Simulation summary

Within optB88-vdW, In4Cl3Br in P4/mmm, no. 123 is found to have a volume of the conventional unit cell of 227.0 Å³ and a number of formula units Z of 1.
ZnSnSiO5 in P2_1/c, no. 14 was studied in r2SCAN+rVV10, where its volume of the conventional unit cell (Z = 4) equals 394.2 Å³ and its volume per atom equals 12.32 Å³.